Calculated properties

We ran r2SCAN meta-GGA on Zr₂SeS₂ (Immm) and found that its hull distance is 58 meV/atom, its atomization energy per atom is 5.68 eV atom⁻¹, its DOS at the Fermi level is 0.43 per eV per atom, its γ_band is 5.10 mJ/(mol K²) and its theoretical density is 5.02 g cm⁻³.

We ran r2SCAN meta-GGA on Ru₂CaSiC (Cmcm) and found that its hull distance is 4 meV/atom, its atomization energy per atom is 5.85 eV atom⁻¹, its DOS at the Fermi level is 0.66 per eV per atom, its γ_band is 7.80 mJ/(mol K²) and its theoretical density is 6.21 g cm⁻³.

When intermetallic FePd₂Au (P4/mmm) is calculated with r2SCAN meta-GGA, the hull distance is 23 meV/atom, the atomization energy per atom is 4.21 eV atom⁻¹, the DOS at the Fermi level is 0.32 per eV per atom, the γ_band is 3.00 mJ/(mol K²), the theoretical density is 12.85 g cm⁻³ and the formation energy with SOC is -0.147 eV atom⁻¹.

When scandium indium sulfide (Sc₈InS₄) (I4/m) is calculated with r2SCAN meta-GGA, the hull distance is 81 meV/atom, the atomization energy per atom is 4.92 eV atom⁻¹, the DOS at the Fermi level is 0.38 per eV per atom, the γ_band is 11.8 mJ/(mol K²) and the theoretical density is 3.72 g cm⁻³.

We ran r2SCAN meta-GGA on NiAu8 (I4/mmm) and found that its hull distance is 46 meV/atom, its atomization energy per atom is 3.51 eV atom⁻¹, its DOS at the Fermi level is 0.36 per eV per atom, its γ_band is 7.56 mJ/(mol K²), its theoretical density is 17.95 g cm⁻³ and its formation energy with SOC is 0.039 eV atom⁻¹.

We ran r2SCAN meta-GGA on intermetallic LaZrGa (P4/nmm) and found that its hull distance is 66 meV/atom, its atomization energy per atom is 4.60 eV atom⁻¹, its DOS at the Fermi level is 0.95 per eV per atom, its γ_band is 6.75 mJ/(mol K²) and its theoretical density is 6.30 g cm⁻³.

We ran r2SCAN meta-GGA on hafnium titanium silicide (HfTi₂Si) (Cmcm) and found that its hull distance is 63 meV/atom, its atomization energy per atom is 5.64 eV atom⁻¹, its DOS at the Fermi level is 0.85 per eV per atom, its γ_band is 8.04 mJ/(mol K²), its theoretical density is 7.22 g cm⁻³ and its formation energy with SOC is -0.536 eV atom⁻¹.

We ran r2SCAN meta-GGA on intermetallic MnZn₅ (Cmmm) and found that its hull distance is 8 meV/atom, its atomization energy per atom is 1.82 eV atom⁻¹, its DOS at the Fermi level is 0.30 per eV per atom, its γ_band is 4.20 mJ/(mol K²) and its theoretical density is 7.57 g cm⁻³.

When Na3Fe2Br8 (C2/m) is calculated with r2SCAN+U+rVV10, the hull distance is 66 meV/atom, the DOS at the Fermi level is 0.41 per eV per atom, the γ_band is 12.6 mJ/(mol K²) and the theoretical density is 3.60 g cm⁻³.

We ran r2SCAN meta-GGA on Ba2ScRhO6 (Fm-3m) and found that its hull distance is 0.0 meV/atom, its atomization energy per atom is 5.64 eV atom⁻¹, its DOS at the Fermi level is 0.32 per eV per atom, its γ_band is 7.6 mJ/(mol K²) and its theoretical density is 6.42 g cm⁻³.

When intermetallic MgTiPd₂ (Fm3̄m) is calculated with r2SCAN meta-GGA, the hull distance is 28 meV/atom, the atomization energy per atom is 4.26 eV atom⁻¹, the DOS at the Fermi level is 0.75 per eV per atom, the γ_band is 7.04 mJ/(mol K²) and the theoretical density is 7.57 g cm⁻³.

When intermetallic MnCo₅Ga₆ (Immm) is calculated with r2SCAN meta-GGA, the hull distance is 42 meV/atom, the atomization energy per atom is 3.83 eV atom⁻¹, the DOS at the Fermi level is 0.31 per eV per atom, the γ_band is 8.9 mJ/(mol K²) and the theoretical density is 8.82 g cm⁻³.

We ran r2SCAN+rVV10 on intermetallic Na₂SrZnBi₂ (Pmc2₁) and found that its hull distance is 0.0 meV/atom, its atomization energy per atom is 2.44 eV atom⁻¹, its DOS at the Fermi level is 0.005 per eV per atom, its γ_band is 0.066 mJ/(mol K²), its theoretical density is 5.86 g cm⁻³ and its formation energy with SOC is -0.596 eV atom⁻¹.

We ran r2SCAN meta-GGA on intermetallic Ca₄Ga₂Sn₅ (P2/m) and found that its hull distance is 55 meV/atom, its atomization energy per atom is 3.31 eV atom⁻¹, its DOS at the Fermi level is 0.27 per eV per atom, its γ_band is 7.0 mJ/(mol K²), its theoretical density is 4.88 g cm⁻³ and its formation energy with SOC is -0.557 eV atom⁻¹.

When intermetallic CaLa₂Co₄Ga₂ (C2/m) is calculated with r2SCAN meta-GGA, the hull distance is 115 meV/atom, the atomization energy per atom is 4.05 eV atom⁻¹, the DOS at the Fermi level is 0.44 per eV per atom, the γ_band is 9.27 mJ/(mol K²) and the theoretical density is 6.42 g cm⁻³.

We ran r2SCAN meta-GGA on intermetallic Hf₂MoMn₃ (R3̄m) and found that its hull distance is 65 meV/atom, its atomization energy per atom is 4.79 eV atom⁻¹, its DOS at the Fermi level is 0.51 per eV per atom, its γ_band is 7.14 mJ/(mol K²), its theoretical density is 10.99 g cm⁻³ and its formation energy with SOC is -0.125 eV atom⁻¹.

We ran r2SCAN meta-GGA on Ca2Rh4Sb3As (P-4m2) and found that its hull distance is 64 meV/atom, its atomization energy per atom is 4.39 eV atom⁻¹, its DOS at the Fermi level is 0.56 per eV per atom, its γ_band is 13.1 mJ/(mol K²), its theoretical density is 7.55 g cm⁻³ and its formation energy with SOC is -0.742 eV atom⁻¹.

We ran r2SCAN meta-GGA on CaYRh2 (P4/mmm) and found that its hull distance is 40 meV/atom, its atomization energy per atom is 4.88 eV atom⁻¹, its DOS at the Fermi level is 0.36 per eV per atom, its γ_band is 3.40 mJ/(mol K²) and its theoretical density is 7.09 g cm⁻³.

We ran r2SCAN meta-GGA on manganese rhodium selenide (Mn₃RhSe₆) (R3) and found that its hull distance is 69 meV/atom, its atomization energy per atom is 3.70 eV atom⁻¹, its DOS at the Fermi level is 0.26 per eV per atom, its γ_band is 6.2 mJ/(mol K²) and its theoretical density is 5.99 g cm⁻³.

We ran r2SCAN+rVV10 on barium tin antimonide (Ba₂SnSb₂) (Immm) and found that its hull distance is 36 meV/atom, its atomization energy per atom is 3.66 eV atom⁻¹, its DOS at the Fermi level is 0.40 per eV per atom, its γ_band is 4.70 mJ/(mol K²), its theoretical density is 5.93 g cm⁻³ and its formation energy with SOC is -0.965 eV atom⁻¹.

When potassium copper palladium bromide (K₃Cu₂PdBr₉) (P3̄m1) is calculated with r2SCAN+U+rVV10, the hull distance is 26 meV/atom, the DOS at the Fermi level is 0.24 per eV per atom, the γ_band is 8.5 mJ/(mol K²) and the theoretical density is 4.44 g cm⁻³.

When SrRuIrP2 (I-4m2) is calculated with r2SCAN meta-GGA, the hull distance is 17 meV/atom, the atomization energy per atom is 5.42 eV atom⁻¹, the DOS at the Fermi level is 0.30 per eV per atom, the γ_band is 3.50 mJ/(mol K²), the theoretical density is 7.87 g cm⁻³ and the formation energy with SOC is -1.013 eV atom⁻¹.

When Y3ZnAl2 (P-3m1) is calculated with r2SCAN meta-GGA, the hull distance is 15 meV/atom, the atomization energy per atom is 3.94 eV atom⁻¹, the DOS at the Fermi level is 0.47 per eV per atom, the γ_band is 6.72 mJ/(mol K²) and the theoretical density is 4.60 g cm⁻³.

When intermetallic Ta₃Nb₃Ir₂ (Pmm2) is calculated with r2SCAN meta-GGA, the hull distance is 0.0 meV/atom, the atomization energy per atom is 7.69 eV atom⁻¹, the DOS at the Fermi level is 0.41 per eV per atom, the γ_band is 7.76 mJ/(mol K²), the theoretical density is 14.7 g cm⁻³ and the formation energy with SOC is -0.536 eV atom⁻¹.

We ran r2SCAN+rVV10 on K3PoS2 (P-62m) and found that its hull distance is 58 meV/atom, its atomization energy per atom is 2.88 eV atom⁻¹, its DOS at the Fermi level is 0.24 per eV per atom, its γ_band is 3.36 mJ/(mol K²), its theoretical density is 3.04 g cm⁻³ and its formation energy with SOC is -0.960 eV atom⁻¹.

We ran r2SCAN+rVV10 on potassium cerium indium selenide (K₄Ce₃InSe₈) (R3̄m) and found that its hull distance is 44 meV/atom, its atomization energy per atom is 4.32 eV atom⁻¹, its DOS at the Fermi level is 0.36 per eV per atom, its γ_band is 13.6 mJ/(mol K²) and its theoretical density is 4.56 g cm⁻³.

We ran r2SCAN meta-GGA on intermetallic Ni₅Rh₆Ga (Immm) and found that its hull distance is 71 meV/atom, its atomization energy per atom is 4.96 eV atom⁻¹, its DOS at the Fermi level is 1.02 per eV per atom, its γ_band is 29.0 mJ/(mol K²) and its theoretical density is 10.73 g cm⁻³.

When Y2Zn2Al (Cmmm) is calculated with r2SCAN meta-GGA, the hull distance is 35 meV/atom, the atomization energy per atom is 3.39 eV atom⁻¹, the DOS at the Fermi level is 0.73 per eV per atom, the γ_band is 8.60 mJ/(mol K²) and the theoretical density is 5.22 g cm⁻³.

When lanthanum platinum zinc silicide (La₂Pt₃ZnSi₄) (P4̄m2) is calculated with r2SCAN meta-GGA, the hull distance is 0.0 meV/atom, the atomization energy per atom is 5.58 eV atom⁻¹, the DOS at the Fermi level is 0.34 per eV per atom, the γ_band is 8.0 mJ/(mol K²), the theoretical density is 9.44 g cm⁻³ and the formation energy with SOC is -1.066 eV atom⁻¹.

We ran r2SCAN+U+rVV10 on rubidium manganese tin bromide (RbMnSn₂Br₈) (P1̄) and found that its hull distance is 124 meV/atom, its DOS at the Fermi level is 0.16 per eV per atom, its γ_band is 4.6 mJ/(mol K²), its theoretical density is 4.31 g cm⁻³ and its formation energy with SOC is -1.021 eV atom⁻¹.

We ran r2SCAN meta-GGA on intermetallic Sr₂PtZn₃Ga₄ (P4̄m2) and found that its hull distance is 52 meV/atom, its atomization energy per atom is 3.02 eV atom⁻¹, its DOS at the Fermi level is 0.41 per eV per atom, its γ_band is 9.7 mJ/(mol K²), its theoretical density is 6.99 g cm⁻³ and its formation energy with SOC is -0.507 eV atom⁻¹.

We ran r2SCAN meta-GGA on intermetallic Ba₇Ag₂Au₂ (Imm2) and found that its hull distance is 42 meV/atom, its atomization energy per atom is 2.81 eV atom⁻¹, its DOS at the Fermi level is 0.80 per eV per atom, its γ_band is 20.8 mJ/(mol K²), its theoretical density is 5.62 g cm⁻³ and its formation energy with SOC is -0.366 eV atom⁻¹.